Simulation summary

orthorhombic LiZn [Cmmm] | PW91 | conventional cell volume: 176.7 Å³ | number of formula units Z: 6
tetragonal Ba4Zn6TlInSn8 [I-42m] | PET-OMat-S (machine-learned potential) | unit cell volume: 1122 Å³ | number of formula units Z: 2 | volume per atom: 28.06 Å³
orthorhombic LiSbWO6 [Imma] | GGA-PBEsol | volume of the conventional unit cell: 534.3 Å³ | number of atoms in the cell: 36 | volume per atom: 14.84 Å³
orthorhombic GeAsSe [P2221] | r²SCAN+D4 | unit cell volume (Z = 4): 316.3 Å³
orthorhombic Ag2SnTiS4 [Pmn21] | PET-OMat-S (machine-learned potential) | conventional cell volume (16 atoms): 396.6 Å³
trigonal CaZn2As2 [P-3m1] | GGA-PBEsol | unit cell volume (Z = 1): 101.5 Å³
SrCdO2 [Pmmn] | r²SCAN | volume of the unit cell: 119.5 Å³ | number of atoms in the cell: 8
orthorhombic La5Tl2 [Pnma] | r²SCAN | conventional cell volume: 963.2 Å³ | number of atoms in the cell: 28
orthorhombic RbPbBi [C2221] | r²SCAN | volume of the unit cell (Z = 8): 977.3 Å³
monoclinic Mg3Se2S [Cm] | r²SCAN | unit-cell volume (Z = 2): 299.2 Å³
tetragonal KCl2 [I4/mmm] | GGA-PBEsol | unit cell volume (12 atoms): 376.6 Å³
rhombohedral LaCo2Al [R-3m] | PET-OMat-S (machine-learned potential) | unit cell volume (hexagonal axes, 12 atoms): 225.7 Å³